Simulation summary

Formula, Space group, System, Method, net magnetization [μ_B/atom]
Co3Ru3Al5Ge, "Cmmm, orthorhombic", 2/2 superlattice, v2-sregTM, 0.06